Task: estimate the DFT (r2SCAN) result for Lu2Co3NiSi4 in I212121.
Answer: cell volume 558.6 Å³ and number of formula units Z 4

Q: What does MACE-MPA-0 (a learned potential that was trained on PBE), at its own relaxed structure and not DFT's give for IrO2 in P42/mnm?
A: The cell volume (6 atoms) is 66.66 Å³ and the volume per atom is 11.11 Å³.

Task: estimate the DFT (r2SCAN) result for ZnSn2PbTe4 in P4mm.
Answer: cell volume 250.5 Å³, number of atoms in the cell 8 and volume per atom 31.31 Å³

Q: What does DFT (r2SCAN) give for Cu2Li5Si2 in P-3m1?
A: The cell volume is 120.2 Å³ and the number of atoms in the cell is 9.

Task: estimate the MACE-MPA-0 (machine-learned potential) result for Zr2UO6 in C2/m.
Answer: cell volume (Z = 2) 264.6 Å³

Task: estimate the WC result for RbLiTlSb in R3m.
Answer: cell volume (hexagonal axes, Z = 3) 396.2 Å³

Q: What does r2SCAN-L give for Ga6N2P3As in P3m1?
A: The cell volume is 211.7 Å³, the number of formula units Z is 1 and the volume per atom is 17.64 Å³.

Q: What does DFT (r2SCAN) give for CrSe2 in P-3m1?
A: The cell volume is 62.55 Å³ and the number of atoms in the cell is 3.

Task: estimate the DFT-PBEsol result for GeBiSbTe4 in I-4m2.
Answer: cell volume 444.7 Å³, number of atoms in the cell 14 and volume per atom 31.77 Å³

Task: estimate the DFT (r2SCAN) result for Pt2EuCa in Cmcm.
Answer: cell volume 378.4 Å³, number of atoms in the cell 16 and volume per atom 23.65 Å³

Task: estimate the DFT (r2SCAN) result for AlCdCuS3 in Cm.
Answer: cell volume 245.5 Å³ and number of atoms in the cell 12

Task: estimate the DFT-PBE result for Al3La4O10 in I4/mmm.
Answer: cell volume 403.6 Å³, number of atoms in the cell 34 and volume per atom 11.87 Å³

Q: What does HISS give for LuRb3Cl6 in R-3?
A: The cell volume (hexagonal axes, 30 atoms) is 1050 Å³.

Task: estimate the DFT-PBEsol result for Mo3WNb2 in Cmm2.
Answer: cell volume 192.2 Å³ and number of formula units Z 2

Q: What does DFT-PBE give for ZnBa2TeO6 in Fm-3m?
A: The cell volume (Z = 4) is 582.1 Å³.

Task: estimate the r2SCAN+U result for V3Ir2CrO12 in Imm2.
Answer: cell volume 1738 Å³ and number of formula units Z 8